macedonite (PbTiO3) ((001) in-plane biaxial strain of -2.4%) was studied in DFT (PBEsol), where its lowest optical phonon frequency at Γ (imaginary shown as negative) equals 100.7 1/cm. Pt5HgSe [#123] was studied in r2SCAN+rVV10, where its enthalpy of formation equals 0.0 eV per atom. wurtzite ZnO [P63mc] (+2% uniaxial strain along [0001], other dimensions held) was studied in Tersoff (force field), where its strain energy per atom equals 3.197 meV atom⁻¹ and its axial stress under uniaxial loading (tensile positive) equals 4.329 GPa. Cu3PSe3S [#31] was studied in r2SCAN+D3, where its V/N equals 19 A^3/atom.